Simulation summary

crystal; space group; method; result
Ta₅CrFe₄; P4/mmm; r2SCAN; "states at Fermi level with spin-orbit coupling 0.59 per eV per atom; cohesive energy with spin-orbit coupling 5.99 eV/atom"
SrPdAu; C2/m; r2SCAN; states at Fermi level with spin-orbit coupling 0.36 per eV per atom
PdPt₃Si₄; Pm; r2SCAN; states at Fermi level with spin-orbit coupling 0.24 per eV per atom
Y3MgAgAu2Ga2; Amm2; r2SCAN; states at Fermi level with spin-orbit coupling 0.52 per eV per atom
Mg₃RhIr₂Ga₃; P-62m; r2SCAN; states at Fermi level with spin-orbit coupling 0.38 per eV per atom
Y3AuC2; P63/mmc; r2SCAN; states at Fermi level with spin-orbit coupling 0.09 per eV per atom
Hf3Pd4Si4; Immm; r2SCAN; states at Fermi level with spin-orbit coupling 0.18 per eV per atom
Nb₅Au₂; I4/mmm; r2SCAN; states at Fermi level with spin-orbit coupling 0.93 per eV per atom
MgRhTeO₆; P-31c; r2SCAN; states at Fermi level with spin-orbit coupling 0.35 per eV per atom
WFe₄Zn; F-43m; r2SCAN; "states at Fermi level with spin-orbit coupling 0.57 per eV per atom; cohesive energy with spin-orbit coupling 4.39 eV/atom"
Ba₂SrTaO₆; C2/m; r2SCAN; states at Fermi level with spin-orbit coupling 0.64 per eV per atom
Ce₂Pt₂In; P4/mbm; r2SCAN; states at Fermi level with spin-orbit coupling 1.37 per eV per atom
Ti2FeCoIr2Al2; P-4m2; r2SCAN; "states at Fermi level with spin-orbit coupling 0.15 per eV per atom; cohesive energy with spin-orbit coupling 5.65 eV/atom"
Y3Ni2PtIn3; P-62m; r2SCAN; states at Fermi level with spin-orbit coupling 0.86 per eV per atom
IrZn₄; C2/c; r2SCAN; "states at Fermi level with spin-orbit coupling 0.33 per eV per atom; cohesive energy with spin-orbit coupling 2.70 eV/atom"
Pd₈SiBi₂; C2/m; r2SCAN; states at Fermi level with spin-orbit coupling 0.38 per eV per atom
La₈Sb₅Se; I-4; r2SCAN+rVV10; states at Fermi level with spin-orbit coupling 1.10 per eV per atom
NiPdTe; Pnma; r2SCAN; states at Fermi level with spin-orbit coupling 0.49 per eV per atom
LaPt₄Ga; Cmmm; r2SCAN; states at Fermi level with spin-orbit coupling 0.27 per eV per atom
Ca₃Pt₇B₂; R-3m; r2SCAN; "states at Fermi level with spin-orbit coupling 0.20 per eV per atom; cohesive energy with spin-orbit coupling 5.44 eV/atom"
Ce₃Re₂N₆; I4/mmm; r2SCAN; states at Fermi level with spin-orbit coupling 1.14 per eV per atom
ZrFe₆Sn₆; P6/mmm; r2SCAN; states at Fermi level with spin-orbit coupling 0.23 per eV per atom
shandite-type Rh₃Tl₂S₂; -; r2SCAN; states at Fermi level with spin-orbit coupling 0.62 per eV per atom
Hf4NiP; P4/mcc; r2SCAN; "states at Fermi level with spin-orbit coupling 0.76 per eV per atom; cohesive energy with spin-orbit coupling 6.02 eV/atom"
La₂Au₃; R-3m; r2SCAN; states at Fermi level with spin-orbit coupling 0.87 per eV per atom
Y₂AuAl; P4/mmm; r2SCAN; states at Fermi level with spin-orbit coupling 0.64 per eV per atom
YAgAu4; F-43m; r2SCAN; states at Fermi level with spin-orbit coupling 0.46 per eV per atom
MnAu₅Zn; P4/mmm; r2SCAN; states at Fermi level with spin-orbit coupling 0.31 per eV per atom
YPdAuIn; F-43m; r2SCAN; states at Fermi level with spin-orbit coupling 0.47 per eV per atom
CoIr₂Pt; P4mm; r2SCAN; "states at Fermi level with spin-orbit coupling 1.04 per eV per atom; cohesive energy with spin-orbit coupling 5.62 eV/atom"
Ca₄AgBi; C2/c; r2SCAN; states at Fermi level with spin-orbit coupling 0.49 per eV per atom
LaTe; P6₃/mmc; r2SCAN+rVV10; states at Fermi level with spin-orbit coupling 0.62 per eV per atom